Calculated properties

When Sc<sub>2</sub>AlCrO<sub>6</sub> (R3, No. 146) is calculated with r2SCAN+U and HSE06, the maximum longitudinal piezoelectric stress coefficient is 1.84 C/m2, the maximum longitudinal piezoelectric strain coefficient is 8.0 pC/N, the largest shear component of the piezoelectric strain tensor is 7.4 pC/N, the magnitude of the hydrostatic piezoelectric coefficient d<sub>h</sub> is 5.7 pC/N, the largest longitudinal open-circuit electric field per unit uniaxial stress is 54.0 mV m/N and the square of the maximum thickness-mode electromechanical coupling factor is 8.7 %. When PuSe<sub>2</sub>IBr (P-1, No. 2) is calculated with r2SCAN+rVV10, the effective hole mass along a direction 4 degrees from the crystallographic b axis is 9.2 mₑ and the effective mass of holes at 14° to the bc-plane normal is 32 mₑ. When LaCo<sub>2</sub>Ni<sub>3</sub> (Pmma, No. 51) is calculated with r2SCAN meta-GGA, the La 5d PDOS per atom integrated over occupied states is 2.6, the La 5d-band center vs. E<sub>F</sub> (occupied states) is -2.92 eV, the La 4f PDOS per atom integrated over occupied states is 0.3, the La 4f-band center vs. E<sub>F</sub> (occupied states) is -1.87 eV, the Co 3d PDOS per atom integrated over occupied states is 7.7 and the Co 3d-band center vs. E<sub>F</sub> (occupied states) is -2.46 eV. When MgGaAlGe (R3m, No. 160) is calculated with r2SCAN meta-GGA, the plasma frequency ω<sub>p</sub> is 5.25 eV, the rms electron group velocity at E<sub>F</sub> is 10.9 ×10⁵ m/s, the resistivity–mean free path product (ρλ) is 20.2 ×10⁻¹⁶ Ω m², the min. plasma freq. is 2.83 eV, the Drude plasma energy (maximum over directions) is 6.10 eV and the ρ × λ (best axis) is 15.0 ×10⁻¹⁶ Ω m². We ran r2SCAN meta-GGA on Zn<sub>2</sub>Sn<sub>2</sub>Sb<sub>3</sub>P (C2, No. 5) and found that its formation energy from the elements is -0.1 eV atom⁻¹. We ran r2SCAN with HSE06 band edges on Bi-site Zr (ZrBi) in Bi<sub>12</sub>SnO<sub>20</sub> (I23, No. 197) (in the growth that favours it most) and found that its formation energy in the +1 charge state with the Fermi level at the valence band maximum is -0.80 eV and its formation energy in the -1 charge state with the Fermi level at the valence band maximum is 4.47 eV. We ran r2SCAN with HSE06 band edges on an interstitial Li atom (Li<sub>i</sub>) in zinc-blende GaAs (F-43m, No. 216) (in the growth that favours it most) and found that its midgap formation energy is 0.53 eV. We ran HSE06 hybrid DFT on the Mg vacancy (VMg) in CaMgB<sub>14</sub> (Imma, No. 74) and found that its (1-/2-) level relative to the valence band maximum is 1.24 eV and its (1-/2-) level's depth below the conduction band minimum is 0.54 eV. We ran r2SCAN meta-GGA on Ba2PoO4 (I4/mmm) and found that its average atomic basin volume of barium from Bader analysis is 25.6 Å3, its average atomic basin volume of polonium from Bader analysis is 14.8 Å3 and its average atomic basin volume of oxygen from Bader analysis is 16.3 Å3. When mobile holes (h⁺) in Zn<sub>2</sub>TaN<sub>3</sub> (Cmc2<sub>1</sub>, No. 36) is calculated with HSE06 + spin-orbit coupling, the Seebeck coefficient (1e+18 cm⁻³ doping, 600 K) is 706 μV K⁻¹, the Seebeck coefficient (1e+19 cm⁻³ doping, 600 K) is 508 μV K⁻¹, the Seebeck coefficient (1e+20 cm⁻³ doping, 600 K) is 312 μV K⁻¹ and the Seebeck coefficient (1e+21 cm⁻³ doping, 600 K) is 132 μV K⁻¹. We ran r2SCAN+U on Cr<sub>2</sub>RhWO<sub>8</sub> (Cmmm, No. 65) and found that its convex hull distance ΔE<sub>hull</sub> is 23 meV atom⁻¹ and its density ρ is 6.91 g/cc. We ran r2SCAN+rVV10 on Sr<sub>4</sub>BiAsO (I4mm, No. 107) and found that its phonon cutoff frequency is 413 1/cm, its maximum ω<sub>LO</sub>(Γ) is 356 1/cm, its ⟨ω<sub>ph</sub>⟩ is 137 1/cm, its first-moment Debye temperature is 263 K, its maximum phonon gap is 37 1/cm and its zero-point energy correction is 25.5 meV atom⁻¹. When IrPTe (Pca2<sub>1</sub>, No. 29) is calculated with r2SCAN meta-GGA, the elastic constant C<sub>11</sub> is 364 GPa, the elastic constant C<sub>12</sub> is 71.0 GPa, the elastic constant C<sub>13</sub> is 69.9 GPa, the elastic constant C<sub>22</sub> is 330 GPa, the elastic constant C<sub>23</sub> is 68.8 GPa and the elastic constant C<sub>33</sub> is 365 GPa. We ran HSE06 hybrid DFT on the complex formed by the Hf vacancy and Hf-site W (VHf–WHf) in monoclinic HfO<sub>2</sub> (P2<sub>1</sub>/c, No. 14) (remark: W_Hf–v_Hf(+2) can rearrange into a lower defect; the host may rearrange around W_Hf–v_Hf(+2); a lower state of W_Hf–v_Hf(+2) may be missing; W_Hf–v_Hf can rearrange into a lower defect) and found that its M<sub>tot</sub> (q = +2) is 2 μB. We ran r2SCAN meta-GGA on RbTaWO<sub>6</sub> (Ima2, No. 46) and found that its electric field gradient V<sub>zz</sub> at Rb is 1.87 ×10²¹ V/m², its EFG asymmetry (Rb) is 0.38, its absolute value of the nuclear quadrupole coupling constant of rubidium is 6.04 MHz, its highest pure quadrupole resonance frequency of rubidium is 3.10 MHz, its electric field gradient V<sub>zz</sub> at Ta is -13.3 ×10²¹ V/m² and its EFG asymmetry (Ta) is 0.34. We ran r2SCAN meta-GGA on CdZn<sub>4</sub>Se<sub>5</sub> (P3m1, No. 156) and found that its incompressibility is 61 GPa. When Rb<sub>3</sub>BiPa<sub>2</sub>O<sub>9</sub> (P-3m1, No. 164) is calculated with r2SCAN meta-GGA, the m<sub>e</sub>* is 8.70 mₑ. We ran r2SCAN meta-GGA on BaAl<sub>2</sub>Si<sub>2</sub> (Cmcm, No. 63) and found that its calculated band gap is 0.0 eV. We ran r2SCAN meta-GGA on Se 3d in cinnabar-type HgSe (reference: 2H-NbSe2, in space group 194) and found that its binding energy relative to the valence band maximum is 53.34 eV, its core-level shift is 0.24 eV, its initial-state CLS is 0.00 eV and its relaxation contribution to the binding energy shift is 0.24 eV. We ran r2SCAN meta-GGA on Ca<sub>3</sub>Cu<sub>2</sub>Al<sub>9</sub> (Immm, No. 71) and found that its imaginary part of the interband dielectric function at 0.5 eV is 45, its imaginary part of the interband dielectric function at 0.75 eV is 45, its imaginary part of the interband dielectric function at 1 eV is 40, its imaginary part of the interband dielectric function at 1.25 eV is 36, its imaginary part of the interband dielectric function at 1.5 eV is 25 and its imaginary part of the interband dielectric function at 2 eV is 25. We ran r2SCAN meta-GGA on ThNi (Pnma, No. 62) and found that its net magnetization is 0.1 μB/atom. When a (111)-oriented Cs<sub>2</sub>KFeF<sub>6</sub> double perovskite surface (outermost layer half a plane of K, subsurface Cs, from the bulk band edges) is calculated with HSE06 hybrid DFT, the surface ionization potential (IP) is 6.3 eV. We ran r2SCAN meta-GGA on La<sub>2</sub>Ir<sub>4</sub>Sn<sub>3</sub>Sb (P-4m2, No. 115) and found that its plasma frequency ω<sub>p</sub> is 3.24 eV, its rms electron group velocity at E<sub>F</sub> is 4.77 ×10⁵ m/s, its resistivity–mean free path product (ρλ) is 23.0 ×10⁻¹⁶ Ω m², its min. plasma freq. is 1.39 eV, its Drude plasma energy (maximum over directions) is 3.84 eV and its ρ × λ (best axis) is 16.4 ×10⁻¹⁶ Ω m². We ran r2SCAN meta-GGA on Hf<sub>3</sub>NbCo<sub>8</sub> (R3m, No. 160) and found that its magnetization is 0.67 T and its electron spin polarisation at ε<sub>F</sub> is 29 %. When Sr<sub>3</sub>Gd<sub>4</sub>O<sub>9</sub> (R3, No. 146) is calculated with r2SCAN meta-GGA, the elastic constant C<sub>11</sub> is 187 GPa, the elastic constant C<sub>12</sub> is 93.4 GPa, the elastic constant C<sub>13</sub> is 62.1 GPa, the elastic constant C<sub>33</sub> is 210 GPa, the elastic constant C<sub>44</sub> is 33.7 GPa and the elastic constant C<sub>14</sub> is 1.8 GPa. We ran HSE06 hybrid DFT on Rb<sub>2</sub>Co<sub>3</sub>F<sub>8</sub> (C2/m, No. 12) and found that its calculated E<sub>g</sub>^dir is 4.91 eV. When Hf<sub>5</sub>NbRh<sub>4</sub> (P4/mmm, No. 123) is calculated with r2SCAN meta-GGA, the Hf 5d PDOS per atom integrated over occupied states is 2.9, the Hf 5d-band center vs. E<sub>F</sub> (occupied states) is -2.83 eV, the Nb 4d PDOS per atom integrated over occupied states is 4.4, the Nb 4d-band center vs. E<sub>F</sub> (occupied states) is -1.58 eV, the Rh 4d PDOS per atom integrated over occupied states is 8.3 and the Rh 4d-band center vs. E<sub>F</sub> (occupied states) is -3.38 eV. When CrHfNbO<sub>6</sub> (P4<sub>2</sub>nm, No. 102) is calculated with r2SCAN+U, the √⟨u_c²⟩ of Cr at 298 K is 0.052 Å, the root-mean-square displacement of chromium perpendicular to the c axis at 298 K is 0.057 Å, the √⟨u_c²⟩ of Hf at 298 K is 0.056 Å, the root-mean-square displacement of hafnium perpendicular to the c axis at 298 K is 0.070 Å, the √⟨u_c²⟩ of Nb at 298 K is 0.055 Å and the root-mean-square displacement of niobium perpendicular to the c axis at 298 K is 0.066 Å. When CaPd(BO3)2 (R-3) is calculated with r2SCAN meta-GGA, the Froehlich coupling parameter of the electron polaron is 2.81, the polaron binding energy for electrons is 186 meV, the polaron mass for electrons is 6.2 mₑ, the dimensionless Fröhlich hole–phonon coupling constant is 2.22, the polaron binding energy E<sub>p</sub> (holes) is 147 meV and the hole polaron effective mass is 3.5 mₑ. When Ti<sub>2</sub>CrIr<sub>2</sub>PdAl<sub>2</sub> (P-4m2, No. 115) is calculated with r2SCAN meta-GGA, the 3d-projected local density of states at the Fermi level per eV per titanium atom is 0.48, the 3d-projected local density of states at the Fermi level per eV per chromium atom is 1.04, the 5d-projected local density of states at the Fermi level per eV per iridium atom is 0.30, the 4d-projected local density of states at the Fermi level per eV per palladium atom is 0.31 and the 3p-projected local density of states at the Fermi level per eV per aluminum atom is 0.14. We ran RPA@r2SCAN on Au3Cu (I4/mmm) and found that its structural energy difference relative to the Pm-3m form is 0.12 meV atom⁻¹. We ran r2SCAN meta-GGA on Sr<sub>2</sub>CaAl<sub>2</sub>Ge<sub>2</sub> (Immm, No. 71) and found that its electric field gradient V<sub>zz</sub> at Ge is 1.94 ×10²¹ V/m², its EFG asymmetry (Ge) is 0.79, its absolute value of the nuclear quadrupole coupling constant of germanium is 9.20 MHz and its highest pure quadrupole resonance frequency of germanium is 1.45 MHz.